Crystal & Symmetry & System & Functional & Result \\
\hline
Fm-3m ZrC(100) on C2/c SrSiO3(11-1) & - & - & r2SCAN+rVV10 & shortest interatomic distance across the interface 1.97 Å; dipole potential step across the interface 0.05 eV \\
YAl₇N₈ & No. 8 & vacancy on the Y sublattice & r2SCAN with HSE06 band edges & unpaired-spin count for q = +3 0.00; unpaired-spin count for q = 0 3; unpaired-spin count for q = -1 2; unpaired-spin count for q = -2 1; unpaired-spin count for q = -3 0.00 \\